When Mg5Ge3 (space group I4/mcm) is calculated with DFT-r2SCAN, the convex hull distance ΔE_hull is 147 meV/atom, the cohesive energy (E_coh) is 2.71 eV atom⁻¹, the DOS at E_F is 0.33 per eV per atom, the band-structure Sommerfeld coefficient γ_band is 6.24 mJ/(mol K²) and the D_calc is 3.54 g/cm³.
We ran DFT-r2SCAN on La2NiPd3Al4 (space group P-4m2) and found that its convex hull distance ΔE_hull is 50 meV/atom, its cohesive energy (E_coh) is 4.71 eV atom⁻¹, its DOS at E_F is 0.71 per eV per atom, its band-structure Sommerfeld coefficient γ_band is 16.7 mJ/(mol K²) and its D_calc is 6.58 g/cm³.
We ran DFT-r2SCAN on BaCaNi4Ge2 (space group P-6m2) and found that its convex hull distance ΔE_hull is 28 meV/atom, its cohesive energy (E_coh) is 4.22 eV atom⁻¹, its DOS at E_F is 0.60 per eV per atom, its band-structure Sommerfeld coefficient γ_band is 11.36 mJ/(mol K²) and its D_calc is 6.10 g/cm³.
We ran r2SCAN+U, quasi-harmonic to first order, at constant pressure, with the electrons' part, if any on brunogeierite (iron orthogermanate) (Fe2GeO4) and found that its constant-pressure heat capacity C_p at 300 K calculated with r2SCAN+U is 135.8 J/(mol K).